Computed values

With DFT (r2SCAN), we obtain for AgPd₈Ba₃ (R3m, #160) a mean Bader charge (Ba) of 1.20 e, a mean Bader charge (Pd) of -0.46 e and a mean Bader charge (Ag) of 0.06 e.

With DFT (r2SCAN), we obtain for Ni₂Sc₂Si (Immm, #71) a mean Bader charge (Sc) of 1.53 e, a mean Bader charge (Ni) of -1.15 e and a mean Bader charge (Si) of -0.77 e.

Calculations on PdIrTi (Cmcm, #63) with DFT (r2SCAN) yield a mean Bader charge (Ti) of 1.57 e, a mean Bader charge (Ir) of -1.09 e and a mean Bader charge (Pd) of -0.48 e.

With DFT (r2SCAN), we obtain for Zn₃AgSc₆ (P2₁/m, #11) a mean Bader charge (Sc) of 1.32 e, a mean Bader charge (Ag) of -2.36 e and a mean Bader charge (Zn) of -1.85 e.

Calculations on Ni₈BAs₂ (C2/m, #12) with DFT (r2SCAN) yield a mean Bader charge (Ni) of 0.08 e, a mean Bader charge (B) of -0.19 e and a mean Bader charge (As) of -0.22 e.

Calculations on SnZn₂Sr₅ (I4/mcm, #140) with DFT (r2SCAN) yield a mean Bader charge (Sr) of 1.19 e, a mean Bader charge (Zn) of -1.59 e and a mean Bader charge (Sn) of -2.71 e.

Calculations on AlFe₅Hf₂B₂ (P4/mbm, #127) with DFT (r2SCAN) yield a mean Bader charge (Hf) of 1.60 e, a mean Bader charge (Fe) of -0.56 e, a mean Bader charge (Al) of 1.33 e and a mean Bader charge (B) of -0.87 e.

With DFT (r2SCAN), we obtain for Sr2Pt6SiP (R-3m) a mean Bader charge (Sr) of 1.48 e, a mean Bader charge (Pt) of -0.75 e, a mean Bader charge (Si) of 1.46 e and a mean Bader charge (P) of 0.05 e.

Calculations on Ir₄Zr₃Ge₂Si₂ (Immm, #71) with DFT (r2SCAN) yield a mean Bader charge (Zr) of 1.69 e, a mean Bader charge (Ir) of -1.34 e, a mean Bader charge (Ge) of -0.69 e and a mean Bader charge (Si) of 0.85 e.

Calculations on Sc6BiP4 (Cmcm) with DFT (r2SCAN) yield a mean Bader charge (Sc) of 1.54 e, a mean Bader charge (Bi) of -1.71 e and a mean Bader charge (P) of -1.89 e.

With DFT (r2SCAN), we obtain for ZrMo5 (C2/m) a mean Bader charge (Zr) of 1.14 e and a mean Bader charge (Mo) of -0.23 e.

With DFT (r2SCAN), we obtain for Sc5Ir4Au (P4/mmm) a mean Bader charge (Sc) of 1.63 e, a mean Bader charge (Ir) of -1.71 e and a mean Bader charge (Au) of -1.34 e.